Simulation summary

1. SrRhPdP₂ (space group I-4m2, no. 119): r²SCAN width of hyperbolic range 0.00 eV, mean interband ε2 from 800 to 2500 nm 25